At the r²SCAN+SOC level, In5AlAs2Sb4 (#156) ((0001) biaxial strain, ε∥ = +2%, ε⊥ = 0) (remark: doubtful: the gap is so narrow that the bands may be crossed or inverted) shows a calculated Eg (direct) of 0.055 eV.

At the r2SCAN meta-GGA level, BaHgS2 (Pmc21) shows an electronic part of the relative permittivity at the r²SCAN level of 6.12.

At the r²SCAN with spin–orbit coupling level, CsLaZnTe3 (#63) shows an intrinsic S at 900 K of -296 μV/K.

According to HSE06 hybrid DFT, Sr2TaPt7P3 (#119) has a calculated band gap in the presence of spin-orbit coupling of 0.00 eV.